Calculated properties

r²SCAN+U run on VF3 [P21/c] finished: energy above the convex hull = 0.0 meV atom⁻¹, D_calc = 3.49 g/cc [experiment: VF3 (R-3c): density 3.363 g/cm³ (292 K)]
r²SCAN+rVV10 run on MoF6 [Pnma] finished: energy above the convex hull = 0.0 meV atom⁻¹, cohesive energy of the solid = 4.32 eV atom⁻¹, D_calc = 3.72 g/cc [experiment: density 3.27 g/cm³ (orthorhombic, 237 K)]
r²SCAN+rVV10 run on C12H16O7 [P-1] finished: energy above the convex hull = 227 meV atom⁻¹, cohesive energy of the solid = 4.71 eV atom⁻¹, D_calc = 1.49 g/cc
r²SCAN+rVV10 run on C5H5N3O [P21/c] finished: energy above the convex hull = 195 meV atom⁻¹, cohesive energy of the solid = 4.99 eV atom⁻¹, D_calc = 1.61 g/cc
r2SCAN meta-GGA run on Rb2Ca2Si3O9 [Pc] finished: energy above the convex hull = 0.0 meV atom⁻¹, cohesive energy of the solid = 5.83 eV atom⁻¹, D_calc = 3.08 g/cc
r²SCAN+rVV10 run on InSe3 [P1] finished: energy above the convex hull = 84 meV atom⁻¹, cohesive energy of the solid = 3.02 eV atom⁻¹, D_calc = 5.17 g/cc
r²SCAN+U run on CaMn4O8 [C2/m] finished: energy above the convex hull = 38 meV atom⁻¹, D_calc = 3.80 g/cc
r2SCAN meta-GGA run on Nd2Pt2O7 [Fd-3m] (remark: 4f levels left out) finished: energy above the convex hull = 0.0 meV atom⁻¹, D_calc = 9.26 g/cc, ΔH_f (incl. SOC) = -2.120 eV atom⁻¹
r2SCAN meta-GGA run on TlFePuO6 [P-31c] finished: energy above the convex hull = 124 meV atom⁻¹, cohesive energy of the solid = 4.77 eV atom⁻¹, D_calc = 8.55 g/cc, ΔH_f (incl. SOC) = -1.799 eV atom⁻¹
r2SCAN meta-GGA run on hexagonal SrNiO3 [P63/mmc] finished: energy above the convex hull = 17 meV atom⁻¹, cohesive energy of the solid = 4.93 eV atom⁻¹, D_calc = 5.44 g/cc
r2SCAN meta-GGA run on CuPtO2 [Pmna] finished: energy above the convex hull = 0.0 meV atom⁻¹, cohesive energy of the solid = 4.49 eV atom⁻¹, D_calc = 10.24 g/cc, ΔH_f (incl. SOC) = -0.665 eV atom⁻¹
r²SCAN+rVV10 run on C8H30N4O24Sc2 [P-1] finished: energy above the convex hull = 382 meV atom⁻¹, cohesive energy of the solid = 4.19 eV atom⁻¹, D_calc = 1.76 g/cc
r2SCAN meta-GGA run on CsK(H6TeO6)(SO4) [P21/c] finished: energy above the convex hull = 0.0 meV atom⁻¹, cohesive energy of the solid = 3.86 eV atom⁻¹, D_calc = 3.28 g/cc, ΔH_f (incl. SOC) = -1.394 eV atom⁻¹
r²SCAN+rVV10 run on K2H4TeO6 [C2/c] finished: energy above the convex hull = 0.0 meV atom⁻¹, cohesive energy of the solid = 3.76 eV atom⁻¹, D_calc = 3.09 g/cc, ΔH_f (incl. SOC) = -1.385 eV atom⁻¹
r²SCAN+rVV10 run on K2CuGeBr5 [Cmc21] finished: energy above the convex hull = 22 meV atom⁻¹, cohesive energy of the solid = 3.09 eV atom⁻¹, D_calc = 3.97 g/cc
r2SCAN meta-GGA run on RaB12H12 [P31c] finished: energy above the convex hull = 0.0 meV atom⁻¹, cohesive energy of the solid = 4.55 eV atom⁻¹, D_calc = 2.12 g/cc, ΔH_f (incl. SOC) = -0.394 eV atom⁻¹